| Formula | Space group | Method | Calculated onset above band gap [eV] | Onset of direct absorption at 10 per μm [eV] | Direct absorption at 589 nm [per μm] | Efficiency of an ideal solar cell 0.5 μm thick by direct absorption [%] |
|---|---|---|---|---|---|---|
| BaLa2CuO5 | I4/mcm | r2SCAN shifted to the HSE06 gap | 0.68 | 3.33 | 0.00 | 3.1 |
| Cs₂WBr₄F₂ | I4/mmm, tetragonal | r2SCAN+U+rVV10 shifted to the HSE06 gap | 1.93 | 3.88 | 0.059 | 1.0 |
| Ba₄Pd₂PtO₁₀ | P2₁/c, monoclinic | r2SCAN shifted to the HSE06 gap | 0.01 | 2.69 | 0.00 | 15.3 |
| Ag₃MnSc₃S₈ | R3̄m, rhombohedral | r2SCAN shifted to the HSE06 gap | 0.21 | 2.31 | 5.7 | 21.1 |
| K₂OsBr₆ | I4/mmm, tetragonal | r2SCAN+rVV10 shifted to the HSE06 gap | 1.15 | 2.56 | 0.46 | 8.6 |
| Pb4SeBr6 | Imm2 | r2SCAN shifted to the HSE06 gap+SOC | 0.09 | 2.87 | 0.00 | 15.1 |
| Rb₂YBiTe₄ | P2/m, monoclinic | r2SCAN+rVV10 shifted to the HSE06 gap | 0.09 | 2.59 | 0.00 | 15.9 |
| ScCrS₃ | R3̄, rhombohedral | r2SCAN shifted to the HSE06 gap | 0.31 | 2.16 | 5.0 | 17.8 |
| RbAmCl₆ | C2/m, monoclinic | r2SCAN+rVV10 shifted to the HSE06 gap | 0.38 | 2.09 | 12 | 21.1 |
| Fe₆Ti₄O₁₅ | P1̄, triclinic | r2SCAN+U shifted to the HSE06 gap | 0.04 | 3.19 | 1.5 | 30.1 |
| ordered Hg₀.₅Zn₀.₅S | P3m1, trigonal | r2SCAN shifted to the HSE06 gap | 0.03 | 2.94 | 5.5 | 30.8 |
| AgNiF₆ | R3̄, rhombohedral | r2SCAN+U shifted to the HSE06 gap | 0.01 | 1.14 | 16 | 26.7 |
| SrZnPF | P4/nmm, tetragonal | r2SCAN shifted to the HSE06 gap | 1.55 | 3.56 | 0.017 | 2.5 |
| Ba₄GeBr₄ | C2/m, monoclinic | r2SCAN+rVV10 shifted to the HSE06 gap | 0.10 | 1.70 | 29 | 27.6 |
| ordered Cs₀.₅Na₀.₅MgBi | P4mm, tetragonal | r2SCAN+rVV10 shifted to the HSE06 gap | 0.14 | 2.09 | 11 | 19.2 |
| SrPtOsO₆ | P312, trigonal | r2SCAN shifted to the HSE06 gap | 0.25 | 1.46 | 0.11 | 22.5 |
| Bi₂NiRuO₆ | P2₁/c, monoclinic | r2SCAN+U shifted to the HSE06 gap | 0.07 | 2.18 | 4.1 | 20.9 |
| Tl3LaPu2Se6 | C2/m | r2SCAN+rVV10 shifted to the HSE06 gap | 0.13 | 3.26 | 0.031 | 15.4 |
| Cs₂CaCdP₂ | P4̄m2, tetragonal | r2SCAN+rVV10 shifted to the HSE06 gap | 0.13 | 2.64 | 2.3 | 22.2 |
| WS₈Cl₆ | P1̄, triclinic | r2SCAN+rVV10 shifted to the HSE06 gap | 0.03 | 1.75 | 18 | 31.7 |
| Tl₂Mn₂Cl₇ | C2/m, monoclinic | r2SCAN+U+rVV10 shifted to the HSE06 gap | 0.01 | 0.88 | 16 | 21.7 |
| SrCo(PO₄)₂ | C2/m, monoclinic | r2SCAN+U shifted to the HSE06 gap | 0.28 | 2.44 | 0.00 | 13.9 |
| Ti₃VSb₂(PO₄)₆ | R3, rhombohedral | r2SCAN+U shifted to the HSE06 gap | 0.01 | 1.01 | 0.00 | 17.3 |
| TlRe₆Se₈Cl₃ | P1̄, triclinic | r2SCAN shifted to the HSE06 gap | 0.04 | 2.46 | 0.00 | 17.6 |